Compound; Symmetry; Method; Plasma frequency [eV]; Root-mean-square Fermi velocity [×10⁵ m/s]; λ × ρ_0 [×10⁻¹⁶ Ω m²]; Lowest plasma frequency ω_p [eV]; Maximum plasma energy ħω_p [eV]; Electrical resistivity times electron mean free path (ρ·λ) for transport along the best axis [×10⁻¹⁶ Ω m²]
orthorhombic PtU; Cmcm, no. 63; r2SCAN; 3.24; 2.91; 15.1; 2.38; 3.90; 10.7